When Hg2 In3 Ni1 Y3 (P-62m) is calculated with r2SCAN meta-GGA, the width of the photon-energy range with hyperbolic dispersion is 0.07 eV and the mean ε2 over 800–2500 nm (interband only, no Drude term) is 34.
When Ag1 Pt3 Si4 Sr2 (P-4m2) is calculated with r2SCAN meta-GGA, the width of the photon-energy range with hyperbolic dispersion is 0.00 eV and the mean ε2 over 800–2500 nm (interband only, no Drude term) is 40.
We ran r2SCAN meta-GGA on Nb (Fddd) and found that its width of the photon-energy range with hyperbolic dispersion is 0.00 eV and its mean ε2 over 800–2500 nm (interband only, no Drude term) is 32.
We ran r2SCAN meta-GGA on Hg1 Pa1 (P-6m2) and found that its width of the photon-energy range with hyperbolic dispersion is 0.00 eV and its mean ε2 over 800–2500 nm (interband only, no Drude term) is 62.
We ran r2SCAN meta-GGA on Cu2 La1 (P6/mmm) and found that its width of the photon-energy range with hyperbolic dispersion is 0.00 eV and its mean ε2 over 800–2500 nm (interband only, no Drude term) is 43.
We ran r2SCAN meta-GGA on Au1 Hf3 Ru2 (P4/mmm) and found that its width of the photon-energy range with hyperbolic dispersion is 0.00 eV and its mean ε2 over 800–2500 nm (interband only, no Drude term) is 32.
We ran r2SCAN meta-GGA on La5Cu4As4O4Cl2 (I4/mmm) and found that its width of the photon-energy range with hyperbolic dispersion is 0.12 eV and its mean ε2 over 800–2500 nm (interband only, no Drude term) is 6.7.
When Ba3 Pd3 Zn8 (Immm) is calculated with r2SCAN meta-GGA, the width of the photon-energy range with hyperbolic dispersion is 0.00 eV and the mean ε2 over 800–2500 nm (interband only, no Drude term) is 36.
When Pd3 Sn1 Sr2 (R-3m) is calculated with r2SCAN meta-GGA, the width of the photon-energy range with hyperbolic dispersion is 0.00 eV and the mean ε2 over 800–2500 nm (interband only, no Drude term) is 36.
When Ba1 Pd1 Zn2 (R-3m) is calculated with r2SCAN meta-GGA, the width of the photon-energy range with hyperbolic dispersion is 0.00 eV and the mean ε2 over 800–2500 nm (interband only, no Drude term) is 30.
We ran r2SCAN meta-GGA on Au2CuGe (P4/mmm) and found that its width of the photon-energy range with hyperbolic dispersion is 0.00 eV and its mean ε2 over 800–2500 nm (interband only, no Drude term) is 42.
When Cu2 Mg4 Y3 (C2/m) is calculated with r2SCAN meta-GGA, the width of the photon-energy range with hyperbolic dispersion is 0.00 eV and the mean ε2 over 800–2500 nm (interband only, no Drude term) is 41.